DFT results

We ran r²SCAN+U+rVV10 and HSE06 on MoOF (#156) and found that its elastic constant C11 is 293 GPa, its elastic constant C12 is 76.7 GPa, its elastic constant C13 is 33.8 GPa, its elastic constant C33 is 41.6 GPa, its elastic constant C44 is 20.5 GPa and its elastic constant C14 is -14.6 GPa.
When C₁₀H₁₂N₂O₂ (#4) is calculated with r²SCAN+rVV10, the E_above_hull is 227 meV/atom, the E_coh is 4.79 eV per atom and the density is 1.47 g/cm³.